r2SCAN gives orthorhombic GaCu6Sb (Pmm2) (under 10 GPa) a longest Ga bond length in the first coordination shell of 2.667 angstrom and a change in cell volume of -6.460 %.